compound; space group; theory; result
YZrCu2Al2; P-6m2; HSE06; "conventional cell volume 111.5 Å³; number of atoms in the cell 6"
cotunnite (lead dichloride); Pnma, #62; PET-OMat (a learned potential that was trained on PBE), at its own relaxed structure and not DFT's; "cell volume V 338.5 Å³; number of atoms in the cell 12"
monoclinic Rb₂NaAl₆F₂₁; C2, #5; r2SCAN; "unit cell volume 783.6 Å³; number of atoms in the cell 60; volume per atom 13.06 Å³"
orthorhombic FeNi₂Sn₃; Cmmm, #65; r2SCAN; volume of the unit cell (Z = 2) 210.2 Å³
tetragonal Ca₈SnBi₅; I4̄, #82; r²SCAN+rVV10; unit cell volume (Z = 2) 885.1 Å³
monoclinic Sc₅ZrSb₆; C2/m, #12; PET-MAD-S 1.6 (machine-learned potential); "volume of the conventional unit cell 611.7 Å³; number of formula units Z 2"
hexagonal Mg₅Zn; P6̄m2, #187; PET-MAD-S 1.6 (machine-learned potential); "unit cell volume 127.2 Å³; number of atoms in the cell 6"
Sc6TiTe2; P-62m; LDA; unit cell volume (Z = 1) 194.5 Å³